DFT results

monoclinic TcAcCaN4 (space group P2_1/m) by DFT-r2SCAN -> volume of the unit cell (Z = 2) 231.8 Å³, volume per atom 16.56 Å³
tetragonal BiMgK (space group P4/nmm) by DFT-r2SCAN -> volume of the unit cell (6 atoms) 201.2 Å³
tetragonal HgAg2GeS4 (space group I-42m) by DFT-PBEsol -> volume of the unit cell 358.9 Å³, number of atoms in the cell 16, volume per atom 22.43 Å³
tetragonal Zn2Sc3La3C2 (space group P-4m2) by DFT-PBEsol -> volume of the unit cell 214.9 Å³, number of atoms in the cell 10, volume per atom 21.49 Å³
Sr2IrZn3Sn4 (space group P-4m2) by DFT-r2SCAN -> volume of the unit cell 237.2 Å³, number of atoms in the cell 10
rhombohedral Cd2Pt2SSe3 (space group R3m) by DFT-PBEsol -> volume of the unit cell (hexagonal axes, 24 atoms) 464.3 Å³
TiV2Ga (space group Ama2) by DFT-r2SCAN -> volume of the unit cell (16 atoms) 236.5 Å³, volume per atom 14.78 Å³
tetragonal Ta4Ge3As5 (space group P-42m) by DFT-PBEsol -> volume of the unit cell 201.2 Å³, number of atoms in the cell 12, volume per atom 16.77 Å³